Calculated properties

r2SCAN meta-GGA run on LaRuCuGa2 (P4/nmm, #129) finished: DOS at the Fermi level = 0.57 per eV per atom
r2SCAN meta-GGA run on Ca2NiIrN2 (P42/mnm, #136) finished: DOS at the Fermi level = 0.38 per eV per atom
r²SCAN+U run on Mn6TaO12 (R-3, #148) finished: DOS at the Fermi level = 0.19 per eV per atom
r2SCAN meta-GGA run on MgFe5Rh6 (Immm, #71) finished: DOS at the Fermi level = 0.53 per eV per atom
r2SCAN meta-GGA run on Sc3AgO (I4/mcm, #140) finished: DOS at the Fermi level = 0.27 per eV per atom
r2SCAN meta-GGA run on Ba2PdGa10 (I4/mmm, #139) finished: DOS at the Fermi level = 0.30 per eV per atom
r2SCAN meta-GGA run on Y2CuSe4 (P21/m, #11) finished: DOS at the Fermi level = 0.070 per eV per atom
r2SCAN meta-GGA run on HfNiPt6 (P4/mmm, #123) finished: DOS at the Fermi level = 0.98 per eV per atom
r2SCAN meta-GGA run on Sc6InAl5 (Immm) finished: DOS at the Fermi level = 0.38 per eV per atom
r2SCAN meta-GGA run on NiSn2 (P-1, #2) finished: DOS at the Fermi level = 0.48 per eV per atom
r2SCAN meta-GGA run on Cr4AsP3 (Pmm2) finished: DOS at the Fermi level = 0.36 per eV per atom
r2SCAN meta-GGA run on TiNb3Ru4 (P4/mmm, #123) finished: DOS at the Fermi level = 0.66 per eV per atom
r²SCAN+rVV10 run on Ba2RhPtN (P4/mmm, #123) finished: DOS at the Fermi level = 0.069 per eV per atom
r2SCAN meta-GGA run on Sc3Zr3MnBi2 (P-62m, #189) finished: DOS at the Fermi level = 0.94 per eV per atom
r2SCAN meta-GGA run on DyAgPb (P63mc) finished: DOS at the Fermi level = 0.13 per eV per atom
r2SCAN meta-GGA run on Sc2AuZn (Pmmn) finished: DOS at the Fermi level = 0.30 per eV per atom